Computed values

calcium zinc oxysulfide (P6_3mc) was studied in the Wannier-Mott model (on r2SCAN's masses and permittivity), where its binding energy of the exciton by the Wannier-Mott model equals 0.129 eV and its radius of the exciton by the Wannier-Mott model equals 12.6 Å.
Within the Wannier-Mott model (on r2SCAN's masses and permittivity), Cs1 Na1 Se1 (P4/nmm) is found to have a binding energy of the exciton by the Wannier-Mott model of 0.208 eV and a radius of the exciton by the Wannier-Mott model of 9.1 Å.
Within the Wannier-Mott model (on r2SCAN's masses and permittivity), Cl4 Hg5 (C2/m) is found to have a binding energy of the exciton by the Wannier-Mott model of 0.178 eV and a radius of the exciton by the Wannier-Mott model of 7.1 Å.